Simulation summary

| crystal | space group | functional | net moment per formula unit [μB] |
|---|---|---|---|
| Bi6WO12 | R-3, No. 148 | HSE06 | 0.00 |
| C3HS5Cl | P1, No. 1 | r2SCAN+D4 | 0.00 |
| LiY2NCl2 | P63/mmc, No. 194 | PBEsol | 0.00 |
| Co2Ni2Pt5 | C2/m, No. 12 | r²SCAN | 7.88 |